{"compound": "antifluorite K2Se", "space_group": "Fm-3m", "experiment": "cohesive energy = 2.7 eV per atom (heats of formation), density = 2.29 g/cm³ (cubic, 298 K)", "method": "r2SCAN+rVV10", "energy above hull (E_hull) [meV atom⁻¹]": 0.0, "energy of cohesion [eV/atom]": 2.81, "volumetric mass density [g/cm³]": 2.35}
{"compound": "CaBe8N6", "space_group": "I4/mmm", "method": "r2SCAN", "volumetric mass density [g/cm³]": 2.52, "energy of cohesion [eV/atom]": 5.17}